First-principles data

Ge5Sn7 (P3m1) | PET-OMAD-S (machine-learned potential) | volume of the conventional unit cell: 354.9 Å³ | number of formula units Z: 1 | volume per atom: 29.58 Å³